Crystal, Space group, Method, Result
LiZnI5, P1, r²SCAN, cell volume V 276.8 Å³; number of atoms in the cell 7
CsCdScSe3, Cmcm, r²SCAN, volume of the unit cell (24 atoms) 721.2 Å³; volume per atom 30.05 Å³
EuBeF4, I41/a, r2SCAN+rVV10, unit-cell volume 291.4 Å³; number of atoms in the cell 24; volume per atom 12.14 Å³
orthorhombic Sc2W3O12, -, r²SCAN, unit cell volume 1250 Å³; number of formula units Z 4; volume per atom 18.38 Å³